DFT results

Task: estimate the r2SCAN result for Pd9Si2 (palladium silicide) (Pnma, orthorhombic) (300 K).
Answer: frequency below which heat is carried (50%) 42 cm-1 and frequency below which heat is carried (90%) 111 cm-1

Task: estimate the r2SCAN result for SnGeMoO6 (P42nm, tetragonal) (300 K).
Answer: frequency below which heat is carried (50%) 89 cm-1 and frequency below which heat is carried (90%) 228 cm-1

Task: estimate the r2SCAN result for Ca2V2O7 (calcium vanadium oxide) (P-1, triclinic) (300 K).
Answer: frequency below which heat is carried (50%) 63 cm-1 and frequency below which heat is carried (90%) 241 cm-1

Task: estimate the r2SCAN result for MgAl2S4 (Pnma) (at 300 K).
Answer: frequency below which heat is carried (50%) 73 cm-1 and frequency below which heat is carried (90%) 197 cm-1

Q: What does r2SCAN give for Nb2RuPtSn2 (I-42d) (at 300 K)?
A: The frequency below which heat is carried (50%) is 54 cm-1 and the frequency below which heat is carried (90%) is 136 cm-1.

Q: What does r2SCAN give for MnPd3O8 (manganese palladium oxide) (R-3m, rhombohedral) (600 K)?
A: The frequency below which heat is carried (50%) is 92 cm-1 and the frequency below which heat is carried (90%) is 239 cm-1.